With PET-OMat-S (machine-learned potential), we obtain for tetragonal SrAgTeI in P4/nmm, tetragonal a unit cell volume (8 atoms) of 261.2 Å³.

With r2SCAN, we obtain for monoclinic InAl$_2$Sb$_3$ in Cc, monoclinic a unit cell volume (Z = 4) of 748.3 Å³.

Calculations on orthorhombic BaPt$_2$Au$_3$ in Cmmm, orthorhombic with PBEsol yield a volume of the unit cell (12 atoms) of 243.8 Å³.

With r2SCAN, we obtain for BaPt2Ag3 in P6/mmm a unit-cell volume (Z = 1) of 126.3 Å³.

Calculations on tetragonal TiW$_3$ in P4/mmm, tetragonal with r2SCAN yield a volume of the conventional unit cell (4 atoms) of 63.32 Å³.

Calculations on cubic ZrFe$_4$Ru in F$\bar{4}$3m, cubic with r2SCAN yield a unit cell volume of 331.7 Å³ and a number of formula units Z of 4.

With r2SCAN+U, we obtain for tetragonal Sr$_2$Co$_2$O$_5$ in P4/nbm, tetragonal a cell volume of 233.5 Å³ and a number of atoms in the cell of 18.

With PBEsol, we obtain for cubic titanium (Ti) in Fm$\bar{3}$m, cubic a volume of the conventional unit cell (4 atoms) of 66.59 Å³.

Calculations on Ga2NAs in P3m1 with r2SCAN yield a volume of the conventional unit cell of 269.2 Å³ and a number of atoms in the cell of 16.

Calculations on trigonal V$_5$Mo in P$\bar{3}$m1, trigonal with OFR2 yield a unit cell volume (Z = 1) of 80.79 Å³ and a volume per atom of 13.46 Å³.

Calculations on tetragonal Hf$_{16}$Ni$_{31}$HgAl$_{16}$ in I$\bar{4}$m2, tetragonal with r2SCAN yield a cell volume of 1787 Å³ and a number of atoms in the cell of 128.

With PBEsol, we obtain for rhombohedral scandium(III) sulfide (Sc$_2$S$_3$) in R$\bar{3}$, rhombohedral a volume of the conventional unit cell (hexagonal axes, 30 atoms) of 631.6 Å³.

With PBE+U, we obtain for K4Mn2O5 in P21/c a volume of the conventional unit cell (22 atoms) of 391.4 Å³.

Calculations on VNiSi in P-62m with PBE (remark: not the ground state) yield a unit cell volume of 110.8 Å³ and a number of formula units Z of 3.

Calculations on TaMoS4 in Pm with r2SCAN yield a unit cell volume of 117.2 Å³ and a number of formula units Z of 1.

With PBEsol, we obtain for Ti2SiGe in P2/m a volume of the unit cell of 59.31 Å³ and a number of atoms in the cell of 4.

Calculations on cubic ZrCo$_2$Al in Fm$\bar{3}$m, cubic with SevenNet-l3i5 (machine-learned potential) yield a unit cell volume (16 atoms) of 225.0 Å³.

With r2SCAN, we obtain for RuNb3(PO4)6 in R3 a volume of the conventional unit cell (hexagonal axes, Z = 3) of 1429 Å³ and a volume per atom of 14.01 Å³.

With r2SCAN, we obtain for orthorhombic YAu$_2$Ga$_4$ in Pnma, orthorhombic a unit-cell volume (28 atoms) of 516.6 Å³.

Calculations on monoclinic LiAgLu$_2$Te$_4$ in P2/m, monoclinic with r2SCAN yield a unit cell volume (8 atoms) of 223.3 Å³.

With r2SCAN+D4, we obtain for cubic germanium telluride in Fm$\bar{3}$m, cubic a unit cell volume (Z = 4) of 208.9 Å³.

With PET-OMat-S (machine-learned potential), we obtain for tetragonal CeTeCl in P4/nmm, tetragonal a unit cell volume (Z = 2) of 169.2 Å³.

With LDA, we obtain for trigonal GaAlB$_2$N$_4$ in P3m1, trigonal a unit cell volume of 65.29 Å³ and a number of atoms in the cell of 8.

With PET-OMat-S (machine-learned potential), we obtain for Mn3Co5Ni2 in P3m1 a unit cell volume of 106.6 Å³ and a number of formula units Z of 1.

Calculations on orthorhombic Pb$_4$SBr$_6$ in Imm2, orthorhombic with r2SCAN+rVV10 yield a cell volume (22 atoms) of 670.8 Å³.

Calculations on monoclinic indium monoselenide in C2/m, monoclinic with LDA yield a conventional cell volume (8 atoms) of 196.1 Å³.

With r2SCAN+rVV10, we obtain for orthorhombic Mg$_3$Hf$_3$Ir$_3$In$_2$Ga in Imm2, orthorhombic a volume of the conventional unit cell of 408.5 Å³ and a number of atoms in the cell of 24.

Calculations on rhombohedral CsPrS$_2$ in R$\bar{3}$m, rhombohedral with r2SCAN yield a volume of the conventional unit cell (hexagonal axes, Z = 3) of 380.2 Å³.

Calculations on monoclinic Hf$_2$N$_2$AtBr in C2/c, monoclinic with PET-MAD-S 1.6+D3(BJ) (machine-learned potential) yield a volume of the unit cell of 564.7 Å³ and a number of formula units Z of 4.

Calculations on HfNbVIrO8 in Pmmm with PET-OMat-S (machine-learned potential) yield a cell volume V (12 atoms) of 141.3 Å³.

With r2SCAN+SOC, we obtain for monoclinic La$_2$C$_2$P$_4$ClF in Pm, monoclinic a unit cell volume (Z = 1) of 220.7 Å³.

With PET-OMat-S (machine-learned potential), we obtain for tetragonal RuPdSi in P4/nmm, tetragonal (remark: doubtful: it relaxed to a cell whose proportions differ from the given one's by over 8%) a cell volume (6 atoms) of 88.34 Å³.